Formula  Space group  Method  Remark  Result  experiment
TiFeGe  Pnma  r²SCAN  -  d(log moment)/d(log volume) 1.61; K 141 GPa  -
ordered FrNdMg0.5Cd0.5Po3 (001) surface  Amm2  r²SCAN+rVV10  may be polar  surface formation energy 0.39 J/m2  -
PtHI  Ama2  r²SCAN+rVV10 shifted to the HSE06 gap  -  index of refraction for a-polarized light (589 nm) 4.17; RI at 589 nm (along b) 3.39; nc(589 nm) 2.36  -
orthorhombic calcium dichloride  Pnnm  r²SCAN+D4  -  formation energy -2.79 eV per atom  formation enthalpy -795.8 kJ/mol
Pm-3m LaAlO3(110) on F-43m BN(110)  -  r²SCAN+rVV10  -  W_sep 1.62 J/m2; shortest film–substrate distance 1.53 Å; interface dipole barrier -2.02 eV  -
a-La0.52Al0.48O1.5  -  r²SCAN+rVV10  a learned potential made the glass; this method failed its lab check; its conductivities tend to be low  thermal conductivity at 600 K from Allen-Feldman theory 0.899 W/mK  -
B3 AlSb (110)/cubic InAs (110)  -  r²SCAN+rVV10 with HSE06 band edges  -  valence band offset ΔEv (positive if lower in InAs) 0.19 eV; conduction band offset ΔEc (positive if lower in InAs) 1.45 eV  the interface of AlSb with InAs: valence band offset 0.13 eV (in size), conduction band offset 1.35 eV (in size)
ordered In1.5Ga0.5O3  Cmc2_1  r²SCAN  -  slope of Eg versus pressure 24.8 meV/GPa; computed band gap volume deformation potential -3.11 eV; computed rate of change of the minimum vertical gap with the natural logarithm of volume -3.11 eV; K 126 GPa  -